{"formula": "orthorhombic AlBaNaP2", "sg": "Cmme", "xc": "HSEsol", "unit cell volume [Å³]": 479.8, "number of atoms in the cell": 20}
{"formula": "rhombohedral AgF6LiPb2", "sg": "R-3", "xc": "DFT (r2SCAN)", "unit cell volume (hexagonal axes) [Å³]": 439.8, "number of atoms in the cell": 30}
{"formula": "tetragonal Ba3FHfO8ScZr", "sg": "P4mm", "xc": "hybrid DFT (HSE06)", "unit cell volume (Z = 1) [Å³]": 219.6}
{"formula": "trigonal BInP2", "sg": "P3m1", "xc": "WC", "unit cell volume [Å³]": 70.84, "number of formula units Z": 1}
{"formula": "tetragonal Ba2F6Mn", "sg": "I4/mmm", "xc": "hybrid DFT (HSE06)", "unit cell volume (18 atoms) [Å³]": 289.3}
{"formula": "hexagonal CInTiW", "sg": "P-6m2", "xc": "PET-OMAD-S (machine-learned potential)", "unit cell volume [Å³]": 114.7, "number of atoms in the cell": 8, "volume per atom [Å³]": 14.34}
{"formula": "CrB-type YSi", "sg": "Cmcm", "xc": "hybrid DFT (HSE06)", "unit cell volume [Å³]": 172.4, "number of formula units Z": 4, "volume per atom [Å³]": 21.55}
{"formula": "cubic BeCuGeLi", "sg": "F-43m", "xc": "DFT (r2SCAN)", "unit cell volume (16 atoms) [Å³]": 189.9}
{"formula": "cubic Al4Cr", "sg": "Im-3m", "xc": "GAM", "unit cell volume (10 atoms) [Å³]": 176.6}
{"formula": "trigonal Bi3CsF12Na2", "sg": "P3", "xc": "DFT (PBE)", "unit cell volume (Z = 1) [Å³]": 287.1, "volume per atom [Å³]": 15.95}
{"formula": "tetragonal AlN2Ta2Ti", "sg": "P4/nmm", "xc": "HSE03", "unit cell volume [Å³]": 148.3, "number of formula units Z": 2, "volume per atom [Å³]": 12.36}
{"formula": "trigonal CCl2GdSc", "sg": "P3m1", "xc": "r2SCAN+rVV10", "unit cell volume (Z = 1) [Å³]": 101.1}
{"formula": "D023 hafnium trialuminide", "sg": "I4/mmm", "xc": "DFT (PBEsol)", "unit cell volume [Å³]": 268.4, "number of atoms in the cell": 16}
{"formula": "cubic O64RuSn7Zr24", "sg": "P-43m", "xc": "DFT (r2SCAN)", "unit cell volume [Å³]": 1075, "number of formula units Z": 1}
{"formula": "orthorhombic Al2BaF10Sr", "sg": "Imm2", "xc": "DFT (r2SCAN)", "unit cell volume [Å³]": 416.9, "number of formula units Z": 2, "volume per atom [Å³]": 14.89}
{"formula": "orthorhombic AsCa2ClMg2Se2", "sg": "Imm2", "xc": "r2SCAN+D3(BJ)", "unit cell volume (Z = 2) [Å³]": 368.9}
{"formula": "trigonal AlGa2Ni2", "sg": "P-3m1", "xc": "PET-OMat-S (machine-learned potential)", "unit cell volume [Å³]": 69.65, "number of atoms in the cell": 5}
{"formula": "tetragonal Ge2MgY2", "sg": "P4/mbm", "xc": "DFT (PBEsol)", "unit cell volume (Z = 2) [Å³]": 217.2, "volume per atom [Å³]": 21.72}
{"formula": "rhombohedral Ag (silver)", "sg": "R-3m", "xc": "MACE-MPA-0 (machine-learned potential)", "unit cell volume (hexagonal axes) [Å³]": 162.2, "number of atoms in the cell": 9}
{"formula": "monoclinic AgAuTe4", "sg": "P2/c", "xc": "DFT (PBEsol)", "unit cell volume (12 atoms) [Å³]": 322.7, "volume per atom [Å³]": 26.89}
{"formula": "monoclinic F4H2O", "sg": "Cm", "xc": "r2SCAN+rVV10", "unit cell volume [Å³]": 171.9, "number of formula units Z": 2}
{"formula": "rhombohedral LiNaNb2O6", "sg": "R3", "xc": "SevenNet-0 (machine-learned potential)", "unit cell volume (hexagonal axes) [Å³]": 359.9, "number of formula units Z": 3, "volume per atom [Å³]": 12.00}
{"formula": "MgTiF6", "sg": "R-3", "xc": "DFT (r2SCAN)", "unit cell volume (hexagonal axes, 24 atoms) [Å³]": 316.6, "volume per atom [Å³]": 13.19}
{"formula": "cubic C6Cr23", "sg": "Fm-3m", "xc": "PBE+D3", "unit cell volume [Å³]": 1144, "number of formula units Z": 4, "volume per atom [Å³]": 9.860}
{"formula": "monoclinic Pb7SiSn2", "sg": "Cm", "xc": "DFT (PBEsol)", "unit cell volume [Å³]": 740.5, "number of atoms in the cell": 20, "volume per atom [Å³]": 37.02}
{"formula": "tetragonal C2KS2", "sg": "I4/mmm", "xc": "r2SCAN+D3(BJ)", "unit cell volume (20 atoms) [Å³]": 471.5, "volume per atom [Å³]": 23.58}
{"formula": "monoclinic Ge3Pt6Si", "sg": "C2/m", "xc": "vdW-DF2", "unit cell volume [Å³]": 362.5, "number of formula units Z": 2}
{"formula": "rhombohedral GeSb2Te4 (GST124)", "sg": "R3m", "xc": "DFT (LDA)", "unit cell volume (hexagonal axes) [Å³]": 625.5, "number of atoms in the cell": 21}
{"formula": "tetragonal Se5Sn4Zn", "sg": "I4/mmm", "xc": "DFT (r2SCAN)", "unit cell volume (20 atoms) [Å³]": 536.9}
{"formula": "monoclinic GaInN3Sc", "sg": "Cm", "xc": "PET-OMat-S (machine-learned potential)", "unit cell volume (24 atoms) [Å³]": 336.7}
{"formula": "hexagonal CdSe2Ta", "sg": "P-6m2", "xc": "PW91", "unit cell volume (4 atoms) [Å³]": 95.64}
{"formula": "tetragonal SnO2 (tin dioxide)", "sg": "I-42d", "xc": "DFT (PBEsol)", "unit cell volume (12 atoms) [Å³]": 262.9}